Calculated properties

r2SCAN predicts that HfMgSc2 [R-3m, #166] has a Sc–Hf nearest-neighbor distance of 3.15 angstrom and a NN Mg–Mg separation of 3.23 angstrom. r2SCAN predicts that Na2HoTmS4 [P2/m] has a Tm–S nearest-neighbor distance of 2.71 angstrom, a Ho–S nearest-neighbor distance of 2.73 angstrom and a Na–S nearest-neighbor distance of 2.89 angstrom. r2SCAN predicts that Y4Zn5Si6 [Cmc21] has a NN Si–Si separation of 2.37 angstrom, a Zn–Si nearest-neighbor distance of 2.43 angstrom and an Y–Si nearest-neighbor distance of 2.87 angstrom. r²SCAN+U gives MnAg3Na3Cl8 [R-3m, #166] a Mn–Cl nearest-neighbor distance of 2.57 angstrom, an Ag–Cl nearest-neighbor distance of 2.77 angstrom and a Na–Cl nearest-neighbor distance of 2.79 angstrom. r²SCAN+rVV10 gives MoWSe3S [P-6m2, #187] a W–S nearest-neighbor distance of 2.43 angstrom, a Mo–Se nearest-neighbor distance of 2.52 angstrom and a W–Se nearest-neighbor distance of 2.52 angstrom. r2SCAN predicts that MgIn5Sn2 [Pbam] has a Mg–Sn nearest-neighbor distance of 3.20 angstrom and a NN In–In separation of 3.22 angstrom. r2SCAN gives Rb4KF6 [R-3c] a K–F nearest-neighbor distance of 2.54 angstrom and a Rb–F nearest-neighbor distance of 2.78 angstrom. r²SCAN+rVV10 gives Rb3Pb2Br5Cl2 [I4/mmm] a Pb–Cl nearest-neighbor distance of 2.76 angstrom, a Pb–Br nearest-neighbor distance of 2.94 angstrom, a Rb–Cl nearest-neighbor distance of 3.14 angstrom and a Rb–Br nearest-neighbor distance of 3.66 angstrom. r²SCAN+rVV10 gives PbRaF4 [P4/nmm, #129] a Pb–F nearest-neighbor distance of 2.16 angstrom and a Ra–F nearest-neighbor distance of 2.69 angstrom. r²SCAN+rVV10 predicts that AgCmTe2 [P-42_1m, #113] has an Ag–Te nearest-neighbor distance of 2.91 angstrom and a Cm–Te nearest-neighbor distance of 3.05 angstrom. r2SCAN predicts that BiSn4In7 [C2/m, #12] has an In–Bi nearest-neighbor distance of 3.03 angstrom, a NN In–In separation of 3.03 angstrom and an In–Sn nearest-neighbor distance of 3.03 angstrom. r2SCAN gives La3AuC [C2/m] a La–C nearest-neighbor distance of 2.54 angstrom and a La–Au nearest-neighbor distance of 3.15 angstrom. r²SCAN+U gives MoVCsF6 [Imma, #74] a Mo–F nearest-neighbor distance of 2.05 angstrom, a V–F nearest-neighbor distance of 2.05 angstrom and a Cs–F nearest-neighbor distance of 3.04 angstrom. r²SCAN+rVV10 predicts that Ag(O2)2F [C2/m] has a NN O–O separation of 1.21 angstrom and an Ag–F nearest-neighbor distance of 2.06 angstrom. r²SCAN+rVV10 gives NbO2Br [Pnma, #62] a Nb–O nearest-neighbor distance of 1.80 angstrom and a Nb–Br nearest-neighbor distance of 2.76 angstrom. r2SCAN predicts that VTi3N4 [Cmmm, #65] has a Ti–N nearest-neighbor distance of 2.10 angstrom and a V–N nearest-neighbor distance of 2.11 angstrom.